First-principles data

Task: estimate the r²SCAN, with a core hole result for CuAu$_3$ (Pm-3m, no. 221) (element: Au).
Answer: mean Au 4f7/2 BE (with core hole) 84.10 eV and largest Au 4f7/2 core-level shift between any two sites 0.00 eV

Q: What does r²SCAN, with a core hole give for ScAu$_4$ (I4/m, no. 87) (element: Au)?
A: The mean Au 4f7/2 BE (with core hole) is 84.36 eV and the largest Au 4f7/2 core-level shift between any two sites is 0.00 eV.